* rhombohedral PdZrF₆ [#148]: r2SCAN vibrational entropy (50 K) 23.2 J/(mol K), vibrational entropy (100 K) 70.4 J/(mol K), vibrational entropy (200 K) 155.2 J/(mol K), vibrational entropy (298 K) 219.2 J/(mol K), vibrational entropy (600 K) 346.4 J/(mol K), vibrational entropy (1000 K) 445.6 J/(mol K)